First-principles data

G0W0@r2SCAN run on NaNdO2 in I41/amd, start: r²SCAN (remark: 4f levels left out) finished: lowest direct E_g^QP (G0W0 from r2SCAN) = 5.65 eV, difference between the direct and fundamental band gaps (G0W0 from r2SCAN) = 0.04 eV
DFT-r2SCAN run on SrC3Cl in P21/m finished: shear modulus G = 65 GPa, modulus of elasticity = 161 GPa
r2SCAN+rVV10 run on Ag₂BaS₃SeSn in P1 finished: shear modulus G = 16.7 GPa, modulus of elasticity = 44.2 GPa, Poisson's ratio (μ) = 0.32, density = 5.27 g/cc, bulk modulus B = 38.0 GPa, A^U = 0.53
r2SCAN+rVV10 run on Be₂F₈PbTl₂ in R-3m finished: E_exf = 23.3 meV/Å², E_exfoliation = 46 meV atom⁻¹, ionisation energy I of the free-standing layer = 6.92 eV